DFT results

crystal; space group; case; method; remark; reciprocal of the direction-averaged inverse hole effective mass [mₑ]
C6N4; P21/c; under biaxial strain of +1.6% in the (010) plane; PBEsol+D3(BJ); doubtful; 2.357